DFT results

[r²SCAN with HSE06 band edges] Tb3WO9B (space group P63, #173), O interstitial (O_i) (remark: 4f levels left out): (+/2+) level relative to the valence band maximum = 0.63 eV, (+/2+) level's depth below the conduction band minimum = 4.23 eV, (0/+) level relative to the valence band maximum = 1.13 eV, (0/+) level's depth below the conduction band minimum = 3.73 eV, (2-/0) level relative to the valence band maximum = 2.92 eV, (2-/0) level's depth below the conduction band minimum = 1.94 eV
[r²SCAN+rVV10 with HSE06 band edges] Cs2Te3 (space group Cmc21, #36), substitutional F impurity at the Te site (F_Te), site 8b at 0.25 0.33 0.85: (0/+) level relative to the valence band maximum = 0.55 eV, (0/+) level's depth below the conduction band minimum = 0.62 eV, (-/0) level relative to the valence band maximum = 0.82 eV, (-/0) level's depth below the conduction band minimum = 0.35 eV
[DD-RSH-CAM] RhF3 (rhodium(III) fluoride) (space group R-3c, #167), substitutional Cl impurity at the F site (Cl_F): (0/+) level relative to the valence band maximum = 0.79 eV, (0/+) level's depth below the conduction band minimum = 4.23 eV
[HSE] Na3Tm2InSe6 (space group C2/m), Se vacancy, site 8j at 0.24 0.34 0.73 (remark: further charges may be stable; 4f levels left out): (0/2+) level relative to the valence band maximum = 1.42 eV, (0/2+) level's depth below the conduction band minimum = 0.78 eV
[HSE] Ba2BO3Br (space group P-3m1, #164), substitutional Be impurity at the B site (Be_B) (remark: further charges may be stable): (0/+) level relative to the valence band maximum = 0.49 eV, (0/+) level's depth below the conduction band minimum = 4.40 eV, (-/0) level relative to the valence band maximum = 0.95 eV, (-/0) level's depth below the conduction band minimum = 3.94 eV
[HSE] BeZn4S5 (space group I-4m2, #119), S vacancy (V_S), site 2c at 0 0.5 0.25: (0/2+) level relative to the valence band maximum = 1.47 eV, (0/2+) level's depth below the conduction band minimum = 2.28 eV, (-/0) level relative to the valence band maximum = 3.00 eV, (-/0) level's depth below the conduction band minimum = 0.75 eV, (2-/-) level relative to the valence band maximum = 3.15 eV, (2-/-) level's depth below the conduction band minimum = 0.60 eV
[r²SCAN with HSE06 band edges] Bi2BaB4O10 (space group P21/c, #14), substitutional Pb impurity at the Bi site (Pb_Bi), site 4e at 0.27 0.65 0.63: (-/0) level relative to the valence band maximum = 1.50 eV, (-/0) level's depth below the conduction band minimum = 3.20 eV
[HSE] sinoite (disilicon dinitride oxide), O-on-N antisite paired with the N vacancy (O_N–V_N) (remark: O_N–v_N(-4) may not be converged; at or just beyond a band edge in HSE06): (4-/2-) level relative to the valence band maximum = 6.77 eV, (4-/2-) level's depth below the conduction band minimum = -0.17 eV